a-Sc₀.₆Mg₀.₄O₁.₃/GaN by r²SCAN (remark: a learned potential made the glass) => insulator density 3.403 g/cm³, insulator's optical permittivity 3.700